Calculations on NaCoZr2F11 [C2/m] with PET-OMat-S (machine-learned potential) yield a unit cell volume of 442.4 Å³ and a number of atoms in the cell of 30. Calculations on rhombohedral calcium hexafluoroplumbate(IV) (CaPbF<sub>6</sub>) [R-3] with r2SCAN+rVV10 yield a unit cell volume (hexagonal axes) of 371.8 Å³ and a number of atoms in the cell of 24. Calculations on Li4ZnIrO6 [C2/m] with DFT (r2SCAN) yield a volume of the conventional unit cell of 212.9 Å³ and a number of atoms in the cell of 24. Calculations on tetragonal strontium iron iridium germanide Sr<sub>2</sub>FeIr<sub>4</sub>Ge<sub>3</sub> [P-4m2] with DFT (PBEsol) yield a volume of the unit cell of 182.0 Å³ and a number of formula units Z of 1. Calculations on cubic iron indium oxide Fe<sub>2</sub>In<sub>2</sub>O<sub>7</sub> [Fd-3m] with DFT (r2SCAN) yield a volume of the conventional unit cell (88 atoms) of 899.4 Å³. With PET-OMat-S (machine-learned potential), we obtain for tetragonal yttrium platinum nickel boride YPt<sub>2</sub>NiB [P4/mmm] a conventional cell volume of 76.21 Å³ and a number of atoms in the cell of 5. Calculations on wurtzite magnesium monoxide with r2SCAN+D4 yield a volume of the unit cell (4 atoms) of 46.80 Å³ and a volume per atom of 11.70 Å³. Calculations on BaMg2PAs [P4mm] with DFT (PBEsol) yield a unit-cell volume of 141.7 Å³ and a number of formula units Z of 1. With DFT (PBE), we obtain for tetragonal NdPd₂As₂ (neodymium palladium arsenide) [#139] a unit cell volume of 195.8 Å³ and a number of atoms in the cell of 10. Calculations on Pb2Cd3SnS6 [P3m1] with DFT (r2SCAN) yield a unit-cell volume (12 atoms) of 274.7 Å³. Calculations on high tridymite (silicon(IV) oxide) with PET-OMat-S (machine-learned potential) yield a unit cell volume of 207.4 Å³, a number of atoms in the cell of 12 and a volume per atom of 17.28 Å³. With PET-OMat-S (machine-learned potential), we obtain for rhombohedral Ru-Co-Cu compound Ru<sub>2</sub>CoCu [R-3m] a cell volume V (hexagonal axes, 12 atoms) of 152.8 Å³. With PET-OMat-S+D3(BJ) (machine-learned potential), we obtain for lisitsynite (KBSi<sub>2</sub>O<sub>6</sub>) a unit cell volume of 493.6 Å³, a number of formula units Z of 4 and a volume per atom of 12.34 Å³. Calculations on tetragonal Y-Sc-Pb compound YScPb [I4/mmm] with DFT (PBE) yield a unit cell volume (Z = 4) of 330.2 Å³. With PET-OMat-S (machine-learned potential), we obtain for cubic ordered Zn<sub>0.25</sub>Cd<sub>0.75</sub>Te [P-43m] a unit-cell volume (8 atoms) of 276.4 Å³. Calculations on cubic Ca-Ba compound CaBa<sub>3</sub> [Pm-3m] with PET-OMAD-S (machine-learned potential) yield a unit cell volume of 215.5 Å³, a number of formula units Z of 1 and a volume per atom of 53.89 Å³. Calculations on monoclinic Ga<sub>2</sub>ZnSe<sub>3</sub>Te [C2] with DFT (PBEsol) yield a volume of the unit cell of 705.2 Å³ and a number of atoms in the cell of 28. Calculations on tetragonal LiPGeO<sub>4</sub> [I-4] with PET-MAD-S 1.6 (machine-learned potential) yield a unit cell volume of 189.6 Å³ and a number of atoms in the cell of 14. With DFT (r2SCAN), we obtain for tetragonal potassium lithium tin bromide KLiSn<sub>4</sub>Br<sub>10</sub> [I422] a volume of the unit cell of 999.0 Å³, a number of formula units Z of 2 and a volume per atom of 31.22 Å³. Calculations on monoclinic yttrium scandium niobium oxide YScNb<sub>2</sub>O<sub>8</sub> [P2] with SevenNet-l3i5+D3(BJ) (machine-learned potential) yield a volume of the conventional unit cell of 147.1 Å³, a number of formula units Z of 1 and a volume per atom of 12.26 Å³. With r2SCAN+U+rVV10, we obtain for orthorhombic CoIBr [I2<sub>1</sub>2<sub>1</sub>2<sub>1</sub>] a unit-cell volume of 392.8 Å³ and a number of atoms in the cell of 12. With DFT (r2SCAN), we obtain for trigonal sodium plutonium fluoride Na<sub>2</sub>PuF<sub>6</sub> [P-3] a cell volume V of 223.9 Å³ and a number of formula units Z of 2. Calculations on cubic Al<sub>2</sub>Ca<sub>3</sub>Si<sub>3</sub>O<sub>12</sub> [Ia-3d] with hybrid DFT (HSE06) yield a unit cell volume of 1664 Å³, a number of formula units Z of 8 and a volume per atom of 10.40 Å³. With r2SCAN+rVV10, we obtain for rhombohedral ordered Ba<sub>0.75</sub>Sr<sub>0.25</sub>O<sub>2</sub> [R-3] a volume of the conventional unit cell (hexagonal axes, 36 atoms) of 639.0 Å³.